Simulation summary

PBEsol predicts that the (211) surface of Fe₄Ni₅Al₁₀ in I4/m, no. 87 (no spin) has a γ_surf of 2.3 J/m².
r2SCAN predicts that the (202̄1) surface of ThMn₂Al₃ in P6/mmm, no. 191 has a γ_surf of 1.6 J/m².
r2SCAN gives the (0001) surface of Hf2ZrFe9 in R-3m a γ_surf of 2.3 J/m².
MACE-MPA-0 (machine-learned potential) gives the (100) surface of BaRhGe3 in I4mm (6.8 Å film) a γ_surf of 0.7 J/m².
PBEsol gives the (001) surface of YNi₂Zn₄ in P4₂/mnm, no. 136 (8.0 Å film) a γ_surf of 1.6 J/m².
r2SCAN gives the (111) surface of LiCuSb in F-43m a γ_surf of 0.8 J/m².
r2SCAN+rVV10 gives the (311) surface of NbCu₃Po₄ in P4̄3m, no. 215 (remark: may be polar) a γ_surf of 0.7 J/m².
PET-OMat-S (machine-learned potential) predicts that the (100) surface of CrP₂ in C2/m, no. 12 (7.1 Å film) has a γ_surf of 1.3 J/m².
r2SCAN gives the (010) surface of Mg2NbN3 in Cmc21 a γ_surf of 1.7 J/m².
r2SCAN+SOC gives the (100) surface of In₂GaPSb₂ in I4̄m2, no. 119 (10.9 Å film) (remark: doubtful: it includes the strain energy of another functional's geometry) a γ_surf of 0.5 J/m².
PET-OMat-S (machine-learned potential) gives the (110) surface of Pt₃Ni₇ in Pmm2, no. 25 (8.4 Å film) a γ_surf of 1.8 J/m².
PET-OMat-S (machine-learned potential) predicts that the (100) surface of Pt₂Al in Pnma, no. 62 (10.8 Å film) has a γ_surf of 1.7 J/m².
r2SCAN predicts that the (110) surface of Ti₃NbFe₂ in P4/mmm, no. 123 (10.4 Å film) has a γ_surf of 2.4 J/m².
r2SCAN gives the (011) surface of TbAl₄ in Imma, no. 74 (terminated by half a layer of Al, with Tb beneath) a γ_surf of 1.3 J/m².
r2SCAN predicts that the (311) surface of NaCl-type TbN (terminated by half a layer of Tb, with N beneath) has a γ_surf of 1.9 J/m².
r2SCAN+rVV10 gives the (011̄8) surface of HgCdTe₂ in R3m, no. 160 a γ_surf of 0.3 J/m².